r²SCAN gives amorphous SiOxNy (O:N = 65:35) (remark: a learned potential made the glass) a low-frequency dielectric constant of 5.48.
r²SCAN gives amorphous Zn0.5Si0.2W0.2Mg0.1O1.6 (remark: a learned potential made the glass) a low-frequency dielectric constant of 10.6.